| Formula | Space group | System | Functional | Intragrain lattice thermal conductivity along a for a grain size of 100 nm [W/(m K)] | Intragrain lattice thermal conductivity along b for a grain size of 100 nm [W/(m K)] | κ_L along c in a single 100 nm grain [W/(m K)] |
|---|---|---|---|---|---|---|
| Cu2MnGeSe4 | Pmn21 | at 300 K | r2SCAN | 2.0 | 1.6 | 2.0 |